Simulation summary

| formula | space group | theory | thulium 5d density of states at the Fermi energy per eV per thulium atom | zinc 3d density of states at the Fermi energy per eV per zinc atom |
|---|---|---|---|---|
| TmZn3 | Pnma | r²SCAN | 0.91 | 0.010 |